r2SCAN gives RuLa₃Ge (Pm) a PDOS(EF) of lanthanum 5d orbitals per eV per atom of La of 0.68, a PDOS(EF) of lanthanum 4f orbitals per eV per atom of La of 0.076, a PDOS(EF) of ruthenium 4d orbitals per eV per atom of Ru of 0.25, a PDOS(EF) of germanium 4s orbitals per eV per atom of Ge of 0.012 and a PDOS(EF) of germanium 4p orbitals per eV per atom of Ge of 0.16.
r2SCAN predicts that Ni₄La₂LiSi₃ (P4̄m2) has a PDOS(EF) of lanthanum 5d orbitals per eV per atom of La of 0.79, a PDOS(EF) of lanthanum 4f orbitals per eV per atom of La of 0.10, a PDOS(EF) of nickel 3d orbitals per eV per atom of Ni of 0.65 and a PDOS(EF) of silicon 3p orbitals per eV per atom of Si of 0.58.
r2SCAN gives In₃AgBa₃ (C2/m) a PDOS(EF) of barium 5d orbitals per eV per atom of Ba of 0.85, a PDOS(EF) of silver 4d orbitals per eV per atom of Ag of 0.071, a PDOS(EF) of indium 5s orbitals per eV per atom of In of 0.036 and a PDOS(EF) of indium 5p orbitals per eV per atom of In of 1.22.
r2SCAN gives Cu₆CaGe₂ (P4/mmm) a PDOS(EF) of calcium 3d orbitals per eV per atom of Ca of 0.25, a PDOS(EF) of copper 3d orbitals per eV per atom of Cu of 0.11, a PDOS(EF) of germanium 4s orbitals per eV per atom of Ge of 0.048 and a PDOS(EF) of germanium 4p orbitals per eV per atom of Ge of 0.35.